First-principles data

Crystal & Space group & Theory & Unit cell volume (16 atoms) [Å³] & Volume per atom [Å³] \\
\hline
Ni2ZrAl & Fm-3m & r2SCANh & 224.2 & 14.01 \\